Computed values

formula & symmetry & functional & ΔE$_{RPA}$ for loss of La as the elemental solid [eV per La atom] \\
\hline
RuLaSi & P4/nmm & the RPA on a reaction (on r2SCAN's orbitals) & 0.31 \\